Computed values

a-Al3NO3, substitutional germanium impurity at the aluminum site | DFT-HSE06 (remark: this method missed its lab check in oxides; a learned potential made the glass) | standard deviation of the vertical 0 → +1 trap level above the valence band edge, taken over sites: 0.33 eV | standard deviation of the vertical 0 → -1 trap level above the valence band edge, taken over sites: 0.39 eV | standard deviation of the vertical -1 → 0 trap level above the valence band edge, taken over sites: 0.52 eV
a-LaAlO3, boron at an interstitial site | DFT-HSE06 (remark: this method missed its lab check; a learned potential made the glass) | standard deviation of the vertical +2 → +3 trap level above the valence band edge, taken over sites: 0.19 eV | standard deviation of the vertical +1 → +2 trap level above the valence band edge, taken over sites: 0.79 eV
amorphous Y2O3, interstitial F | DFT-HSE06 (remark: this method missed its lab check; a learned potential made the glass; only 3 of 6 sites gave a value) | standard deviation of the vertical 0 → -1 trap level above the valence band edge, taken over sites: 0.22 eV
a-InGaZnO4, substitutional thallium impurity at the indium site | DFT-HSE06 (remark: this method missed its lab check; a learned potential made the glass; often inside a band) | standard deviation of the vertical -1 → -2 trap level above the valence band edge, taken over sites: 0.33 eV
a-Al2SiO5, fluorine at an interstitial site | DFT-HSE06 (remark: this method missed its lab check; a learned potential made the glass; HSE06 spreads holes too much in silica; only 2 of 6 sites gave a value) | standard deviation of the vertical 0 → -1 trap level above the valence band edge, taken over sites: 0.04 eV
a-Al2HfO5, substitutional cadmium impurity at the hafnium site | DFT-HSE06 (remark: this method missed its lab check; a learned potential made the glass; only 2 of 6 sites gave a value) | standard deviation of the vertical -1 → 0 trap level above the valence band edge, taken over sites: 0.02 eV
a-SiO2, nitrogen at an interstitial site | DFT-HSE06 (remark: this method missed its lab check; a learned potential made the glass; HSE06 spreads holes too much in silica) | standard deviation of the vertical +1 → 0 trap level above the valence band edge, taken over sites: 1.23 eV | standard deviation of the vertical 0 → +1 trap level above the valence band edge, taken over sites: 0.05 eV | standard deviation of the vertical 0 → -1 trap level above the valence band edge, taken over sites: 0.17 eV | standard deviation of the vertical -1 → 0 trap level above the valence band edge, taken over sites: 0.49 eV | standard deviation of the vertical -2 → -1 trap level above the valence band edge, taken over sites: 0.46 eV
a-Al2MgO4, oxygen-site vacancy | DFT-HSE06 (remark: this method missed its lab check; a learned potential made the glass; only 3 of 6 sites gave a value; often inside a band) | standard deviation of the vertical -1 → -2 trap level above the valence band edge, taken over sites: 0.25 eV
amorphous SrTiO3, S on O's site | DFT-HSE06 (remark: this method missed its lab check; a learned potential made the glass; often inside a band) | standard deviation of the vertical +1 → +2 trap level above the valence band edge, taken over sites: 0.44 eV
amorphous Ta2O5, Fe on Ta's site | DFT-HSE06 (remark: this method missed its lab check; a learned potential made the glass; only 3 of 6 sites gave a value) | standard deviation of the vertical -1 → 0 trap level above the valence band edge, taken over sites: 0.17 eV
amorphous ZrSiO4, interstitial H | DFT-HSE06 (remark: this method missed its lab check; a learned potential made the glass) | standard deviation of the vertical -1 → 0 trap level above the valence band edge, taken over sites: 0.32 eV
a-TiO2, substitutional barium impurity at the titanium site | DFT-HSE06 (remark: this method missed its lab check; a learned potential made the glass) | standard deviation of the vertical -1 → -2 trap level above the valence band edge, taken over sites: 0.23 eV
a-ZrO2, substitutional palladium impurity at the zirconium site | DFT-HSE06 (remark: this method missed its lab check; a learned potential made the glass; only 2 of 6 sites gave a value) | standard deviation of the vertical 0 → +1 trap level above the valence band edge, taken over sites: 0.11 eV